First-principles data

Formula & Space group & Case & Method & Remark & Result \\
\hline
alpha-AgF$_{2}$ & Pbca, No. 61 & at 300 K & r2SCAN & - & phonon thermal conductivity 3.2 W/m·K; phonon thermal conductivity of the isotopically pure crystal 3.2 W/m·K; lattice thermal conductivity including grain-boundary scattering (100 nm grains) 2.8 W/m·K; thermal diffusivity of the lattice 1.2 mm²/s; C$_{V}$ 2.66 MJ/(m³ K); C$_{v}$-weighted anharmonic phonon linewidth as % of frequency 4.2 \\
Ba$_{4}$Nb$_{2}$TeO$_{12}$ & R3m, No. 160 & at 600 K & r2SCAN & - & phonon thermal conductivity 1.4 W/m·K; phonon thermal conductivity of the isotopically pure crystal 1.5 W/m·K; lattice thermal conductivity including grain-boundary scattering (100 nm grains) 1.3 W/m·K; thermal diffusivity of the lattice 0.54 mm²/s; C$_{V}$ 2.68 MJ/(m³ K); C$_{v}$-weighted anharmonic phonon linewidth as % of frequency 5.3 \\
Ca$_{3}$TeSe$_{2}$ & P$\bar{3}$m1, No. 164 & at 300 K & r2SCAN+rVV10 & - & lattice thermal conductivity along the a axis 7.3 W/m·K; κ$_{ph}$ ∥ b 7.3 W/m·K; lattice thermal conductivity along [001] 7.4 W/m·K \\
SnP$_{2}$O$_{7}$ & P$\bar{1}$, No. 2 & at 300 K & r2SCAN & - & lattice thermal conductivity along the a axis 4.2 W/m·K; κ$_{ph}$ ∥ b 3.7 W/m·K; lattice thermal conductivity along [001] 3.2 W/m·K \\
BaY2Te4 & Pnma & at 600 K & r2SCAN+rVV10 & - & phonon thermal conductivity 0.96 W/m·K; phonon thermal conductivity of the isotopically pure crystal 0.96 W/m·K; lattice thermal conductivity including grain-boundary scattering (100 nm grains) 0.82 W/m·K; thermal diffusivity of the lattice 0.83 mm²/s; C$_{V}$ 1.16 MJ/(m³ K); C$_{v}$-weighted anharmonic phonon linewidth as % of frequency 3.1 \\
ZnAlPSe & R3m, No. 160 & at 300 K & r2SCAN & - & phonon thermal conductivity 25 W/m·K; phonon thermal conductivity of the isotopically pure crystal 26 W/m·K; lattice thermal conductivity including grain-boundary scattering (100 nm grains) 11 W/m·K; thermal diffusivity of the lattice 14 mm²/s; C$_{V}$ 1.71 MJ/(m³ K); C$_{v}$-weighted anharmonic phonon linewidth as % of frequency 0.76 \\
potassium copper gallium fluoride (KCuGaF$_{6}$) & P2$_{1}$/c, No. 14 & at 300 K & r2SCAN & - & phonon thermal conductivity 1.1 W/m·K; phonon thermal conductivity of the isotopically pure crystal 1.1 W/m·K; lattice thermal conductivity including grain-boundary scattering (100 nm grains) 1.1 W/m·K; thermal diffusivity of the lattice 0.43 mm²/s; C$_{V}$ 2.64 MJ/(m³ K); C$_{v}$-weighted anharmonic phonon linewidth as % of frequency 6.9 \\
Cu$_{2}$OCl$_{2}$ & Fddd, No. 70 & at 600 K & r2SCAN & - & lattice thermal conductivity along the a axis 1.9 W/m·K; κ$_{ph}$ ∥ b 2.7 W/m·K; lattice thermal conductivity along [001] 1.2 W/m·K \\
Ba2P2TeO9 & P-1 & at 600 K & r2SCAN & - & phonon thermal conductivity 0.91 W/m·K; phonon thermal conductivity of the isotopically pure crystal 0.91 W/m·K; lattice thermal conductivity including grain-boundary scattering (100 nm grains) 0.84 W/m·K; thermal diffusivity of the lattice 0.38 mm²/s; C$_{V}$ 2.39 MJ/(m³ K); C$_{v}$-weighted anharmonic phonon linewidth as % of frequency 8.0 \\
strontium gold sulfide (SrAu$_{2}$S$_{2}$) & I4$_{1}$/amd, No. 141 & at 300 K & r2SCAN+rVV10 & - & lattice thermal conductivity along the a axis 2.1 W/m·K; κ$_{ph}$ ∥ b 2.1 W/m·K; lattice thermal conductivity along [001] 1.4 W/m·K \\
SnTeSe$_{4}$ & C2/m, No. 12 & at 300 K & r2SCAN+rVV10 & - & phonon thermal conductivity 3.8 W/m·K; phonon thermal conductivity of the isotopically pure crystal 3.9 W/m·K; lattice thermal conductivity including grain-boundary scattering (100 nm grains) 2.6 W/m·K; thermal diffusivity of the lattice 2.6 mm²/s; C$_{V}$ 1.48 MJ/(m³ K); C$_{v}$-weighted anharmonic phonon linewidth as % of frequency 2.9 \\
Bi$_{2}$Ge$_{2}$Te$_{5}$ & R3m, No. 160 & at 300 K & r2SCAN+rVV10 & - & phonon thermal conductivity 1.4 W/m·K; phonon thermal conductivity of the isotopically pure crystal 1.4 W/m·K; lattice thermal conductivity including grain-boundary scattering (100 nm grains) 1.1 W/m·K; thermal diffusivity of the lattice 1.1 mm²/s; C$_{V}$ 1.28 MJ/(m³ K); C$_{v}$-weighted anharmonic phonon linewidth as % of frequency 1.8 \\
MgSiAsP & Cc & at 300 K & r2SCAN & - & lattice thermal conductivity along the a axis 18 W/m·K; κ$_{ph}$ ∥ b 16 W/m·K; lattice thermal conductivity along [001] 18 W/m·K \\
Co$_{2}$(SeO$_{3}$)F$_{2}$ & Pnma, No. 62 & at 300 K & r2SCAN+U & - & phonon thermal conductivity 5.1 W/m·K; phonon thermal conductivity of the isotopically pure crystal 5.1 W/m·K; lattice thermal conductivity including grain-boundary scattering (100 nm grains) 3.6 W/m·K; thermal diffusivity of the lattice 1.9 mm²/s; C$_{V}$ 2.73 MJ/(m³ K); C$_{v}$-weighted anharmonic phonon linewidth as % of frequency 2.1 \\
Sr2ZrO4 & Pbam & at 300 K & r2SCAN & - & phonon thermal conductivity 6.6 W/m·K; phonon thermal conductivity of the isotopically pure crystal 6.6 W/m·K; lattice thermal conductivity including grain-boundary scattering (100 nm grains) 4.6 W/m·K; thermal diffusivity of the lattice 2.9 mm²/s; C$_{V}$ 2.30 MJ/(m³ K); C$_{v}$-weighted anharmonic phonon linewidth as % of frequency 3.1 \\
strontium platinum oxide (Sr$_{3}$PtO$_{6}$) & R$\bar{3}$, No. 148 & at 600 K & r2SCAN & - & lattice thermal conductivity along the a axis 2.9 W/m·K; κ$_{ph}$ ∥ b 2.9 W/m·K; lattice thermal conductivity along [001] 2.1 W/m·K \\
Ni7PdSi8 & P-1 & at 600 K & r2SCAN & metallic, and in good metals electrons carry most of the heat; the lattice part leaves out scattering by electrons, so may be too high & lattice thermal conductivity along the a axis 3.4 W/m·K; κ$_{ph}$ ∥ b 3.4 W/m·K; lattice thermal conductivity along [001] 3.2 W/m·K \\
copper manganese hafnium sulfide (CuMnHfS$_{4}$) & Imma, No. 74 & at 600 K & r2SCAN & - & phonon thermal conductivity 1.8 W/m·K; phonon thermal conductivity of the isotopically pure crystal 1.8 W/m·K; lattice thermal conductivity including grain-boundary scattering (100 nm grains) 1.3 W/m·K; thermal diffusivity of the lattice 0.86 mm²/s; C$_{V}$ 2.12 MJ/(m³ K); C$_{v}$-weighted anharmonic phonon linewidth as % of frequency 7.1 \\
scandium gallium aluminum oxide (ScGa$_{2}$AlO$_{6}$) & C2/c, No. 15 & at 600 K & r2SCAN & - & phonon thermal conductivity 6.0 W/m·K; phonon thermal conductivity of the isotopically pure crystal 6.0 W/m·K; lattice thermal conductivity including grain-boundary scattering (100 nm grains) 4.2 W/m·K; thermal diffusivity of the lattice 1.7 mm²/s; C$_{V}$ 3.51 MJ/(m³ K); C$_{v}$-weighted anharmonic phonon linewidth as % of frequency 2.8 \\
intermetallic Fe$_{3}$Ga$_{4}$ & C2/m, No. 12 & at 600 K & r2SCAN & metallic, and in good metals electrons carry most of the heat; the lattice part leaves out scattering by electrons, so may be too high & phonon thermal conductivity 1.3 W/m·K; phonon thermal conductivity of the isotopically pure crystal 1.3 W/m·K; lattice thermal conductivity including grain-boundary scattering (100 nm grains) 1.2 W/m·K; thermal diffusivity of the lattice 0.45 mm²/s; C$_{V}$ 2.97 MJ/(m³ K); C$_{v}$-weighted anharmonic phonon linewidth as % of frequency 4.7 \\
copper aluminum chromium oxide (Cu$_{2}$AlCrO$_{4}$) & P$\bar{3}$m1, No. 164 & at 600 K & r2SCAN+U & - & phonon thermal conductivity 22 W/m·K; phonon thermal conductivity of the isotopically pure crystal 22 W/m·K; lattice thermal conductivity including grain-boundary scattering (100 nm grains) 14 W/m·K; thermal diffusivity of the lattice 5.9 mm²/s; C$_{V}$ 3.65 MJ/(m³ K); C$_{v}$-weighted anharmonic phonon linewidth as % of frequency 2.8 \\
Sr$_{6}$InCr(BO$_{3}$)$_{6}$ & R$\bar{3}$, No. 148 & at 300 K & r2SCAN+U & - & phonon thermal conductivity 2.8 W/m·K; phonon thermal conductivity of the isotopically pure crystal 2.8 W/m·K; lattice thermal conductivity including grain-boundary scattering (100 nm grains) 2.1 W/m·K; thermal diffusivity of the lattice 1.2 mm²/s; C$_{V}$ 2.33 MJ/(m³ K); C$_{v}$-weighted anharmonic phonon linewidth as % of frequency 2.1 \\
CaMg6ZnO8 & P4/mmm & at 600 K & r2SCAN & - & phonon thermal conductivity 5.8 W/m·K; phonon thermal conductivity of the isotopically pure crystal 5.8 W/m·K; lattice thermal conductivity including grain-boundary scattering (100 nm grains) 4.0 W/m·K; thermal diffusivity of the lattice 1.5 mm²/s; C$_{V}$ 3.86 MJ/(m³ K); C$_{v}$-weighted anharmonic phonon linewidth as % of frequency 5.5 \\
MnFeTi(PO4)3 & R3c & at 300 K & r2SCAN+U & - & lattice thermal conductivity along the a axis 2.8 W/m·K; κ$_{ph}$ ∥ b 2.8 W/m·K; lattice thermal conductivity along [001] 2.5 W/m·K \\